| Crystal | Symmetry | System | Functional | Lattice thermal conductivity along c at 300 K by the Boltzmann equation in HSE06 [W/(m K)] | expt. |
|---|---|---|---|---|---|
| rutile HfO2 | P42/mnm | temperature: 300, grain: 20 | HSE06 hybrid DFT | 36.36 | HfO2 (monoclinic, P21/c): thermal conductivity 1.14 W/(m K) |